According to r2SCAN meta-GGA, MnScO3 (P63cm) has an E(lowest collinear) − E(noncollinear) of 10.8 meV per magnetic atom, an energy gain of noncollinear order at fixed geometry of 11.1 meV per magnetic atom, an E(lowest coplanar or collinear) − E(noncoplanar) of 0.0 meV per magnetic atom, a stabilisation energy of the lowest-energy order found (collinear or non-collinear) with respect to the candidate's own magnetic order of 10.8 meV per magnetic atom, an angle between the nearest non-collinear spins of 120 ° and a net magnetization per magnetic atom after relaxation of the spin directions of 0.00 μB.

At the r2SCAN meta-GGA level, the Mn-Ir compound Mn2Ir (Pnma, No. 62) shows an E(lowest collinear) − E(noncollinear) of 21.2 meV per magnetic atom, an energy gain of noncollinear order at fixed geometry of 16.4 meV per magnetic atom, an E(lowest coplanar or collinear) − E(noncoplanar) of 0.0 meV per magnetic atom, a stabilisation energy of the lowest-energy order found (collinear or non-collinear) with respect to the candidate's own magnetic order of 21.2 meV per magnetic atom, an angle between the nearest non-collinear spins of 125 ° and a net magnetization per magnetic atom after relaxation of the spin directions of 0.00 μB.